* tetragonal In3Pd4Mg (No. 139): r²SCAN volume of the conventional unit cell 272.6 Å³, number of formula units Z 2
* cubic SnAuZnLi (No. 216): r2SCAN+SOC cell volume (Z = 4) 277.4 Å³, volume per atom 17.34 Å³
* rhombohedral Ti2ZnMgO6 (No. 146): r²SCAN unit cell volume (hexagonal axes) 308.7 Å³, number of formula units Z 3
* SrTaNO2 (I4cm): HSE06 unit-cell volume (Z = 4) 262.8 Å³
* monoclinic Zn4ZrSrSb4 (No. 10): PBEsol volume of the unit cell 241.6 Å³, number of atoms in the cell 10
* C15 ZrMo2 (Fd-3m): r²SCAN conventional cell volume (Z = 8) 438.5 Å³
* SrSc2SnO6 (R32): MACE-MPA-0 (machine-learned potential) volume of the conventional unit cell (hexagonal axes, 30 atoms) 403.3 Å³, volume per atom 13.44 Å³
* monoclinic ZnCrO5P (No. 15): r2SCAN+U cell volume V 359.7 Å³, number of formula units Z 4, volume per atom 11.24 Å³